Calculated properties

When WVC$_2$ (space group Pmm2, #25) is calculated with DFT (PBE), the unit cell volume (Z = 1) is 39.85 Å³.
When AuCu3-type YSn$_3$ (space group Pm$\bar{3}$m, #221) is calculated with PET-MAD-S 1.6 (machine-learned potential), the unit cell volume is 103.8 Å³, the number of formula units Z is 1 and the volume per atom is 25.94 Å³.
We ran MACE-MPA-0 (machine-learned potential) on TiAlN$_2$ (space group P$\bar{4}$m2, #115) and found that its cell volume (4 atoms) is 45.04 Å³.
We ran optB88-vdW on Ta$_3$Nb$_2$Si$_5$ (space group Immm, #71) and found that its unit cell volume is 343.8 Å³, its number of formula units Z is 2 and its volume per atom is 17.19 Å³.